When La4SeS3At4 (space group Cm, monoclinic) is calculated with HSE06+D3(BJ), the ΔHf is -2.2 eV atom⁻¹.

We ran DFT-r2SCAN on a-ZrO2 covered by FeMo (remark: a learned potential made the glass; this method failed a lab check: effective work function on HfO₂) and found that its gate electrode EWF is 4.110 eV.

When the point defect H_i in MgZnSeS (space group R3m, rhombohedral) is calculated with DFT-HSE06, the E(+/-) - E_VBM is 1.74 eV and the E_CBM - E(+/-) is 1.28 eV.

We ran HSE06 + SOC on n-type conduction in Ca3AsN (space group Pnma, orthorhombic) and found that its thermoelectric power (TEP) at 900 K with doping of 1e+18 per cubic centimetre is -599 μV/K, its thermoelectric power (TEP) at 900 K with doping of 1e+19 per cubic centimetre is -402 μV/K, its thermoelectric power (TEP) at 900 K with doping of 1e+20 per cubic centimetre is -213 μV/K and its thermoelectric power (TEP) at 900 K with doping of 1e+21 per cubic centimetre is -73 μV/K.

We ran r²SCAN+rVV10 with HSE06 band edges on BaZnO2 (01-12) on top of cubic CdSe (100) and found that its valence band discontinuity ΔEv (positive if higher in BaZnO2) is -0.72 eV and its conduction band discontinuity ΔEc (positive if higher in BaZnO2) is 1.87 eV.

When CoN (space group Fm-3m) is calculated with WC, the DOS within ~0.4 eV of EF is 1.381 states/eV per atom.

We ran HSEsol on CuMg2InS4 (space group I-42m, tetragonal) and found that its high-frequency relative permittivity is 5.01, its lowest optical phonon frequency at Γ is 83 cm⁻¹ and its highest optical phonon frequency for q → 0 including the nonanalytic term is 412 cm⁻¹.

We ran r²SCAN+U on perovskite yttrium orthochromite (at 600 K) and found that its a-axis lattice thermal conductivity of a single 100 nm grain is 3.5 W m-1 K-1, its intragranular κ_lat along the b axis (grain size 100 nm) is 3.6 W m-1 K-1 and its lattice thermal conductivity along the c axis within a single 100 nm grain is 3.4 W m-1 K-1.